Simulation summary

Calculations on Co(111) (Fm-3m) on Ti2GaN(0001) (P63/mmc) with r2SCAN+rVV10 yield a work of separation of 5.18 J m⁻², a minimum distance across the interface d_min of 2.37 Å and a Φ(Co) − Φ(Ti2GaN) of 0.04 eV. Calculations on BaGeO3(001) (P212121) on SrO(100) (Fm-3m) with r2SCAN+rVV10 yield a work of separation of 0.58 J m⁻², a minimum distance across the interface d_min of 2.57 Å and an interface dipole of -0.11 eV. With r2SCAN+rVV10, we obtain for a Bi(0001)/Ta2O5(100) stack (remark: this method failed a lab check: a work of adhesion's change between two substrates) a work of separation of 0.33 J m⁻², a min(W_sep, 2γ_metal) of 0.33 J m⁻² and a wetting angle of 86 degrees. Calculations on P-6m2 LiPd(10-11) on Im-3m W(110) with r2SCAN+rVV10 yield a work of separation of 3.43 J m⁻², a minimum distance across the interface d_min of 2.60 Å and a Φ(LiPd) − Φ(W) of -1.24 eV. With r2SCAN+rVV10, we obtain for YZn(111) (Pm-3m) on TaN(11-20) (P-6m2) a work of separation of 3.58 J m⁻², a minimum distance across the interface d_min of 2.28 Å and a Φ(YZn) − Φ(TaN) of -2.12 eV. With r2SCAN+rVV10, we obtain for Ti3AlC2(0001) (P63/mmc) on AgTcO4(101) (I41/a) (remark: this method failed a lab check: work of separation) a work of separation of 5.74 J m⁻². Calculations on PrSF(001) (P4/nmm) on Si(100) (Fd-3m) with r2SCAN+rVV10 yield a work of separation of 1.06 J m⁻², a minimum distance across the interface d_min of 2.31 Å and an interface dipole of -0.392 eV. Calculations on Zr3Al3C5(0001) (P63/mmc) on SrBi2Ta2O9(100) (Cmc21) with r2SCAN+rVV10 (remark: this method failed a lab check: work of separation) yield a work of separation of 3.18 J m⁻².